{"compound": "epsilon-Fe5Al8", "system": "gap: HSE06", "method": "r2SCAN, with independent particles", "film thickness required to reach an optical density of 3 at 193 nm [nm]": 39, "real part of the film's complex refractive index at 193 nm": 1.38, "film extinction coefficient at 193 nm": 2.79}